Within DFT (r2SCAN), C₇HeY₃Zr₅ in Pmmm is found to have a total magnetic moment of 0.00 μB/formula unit.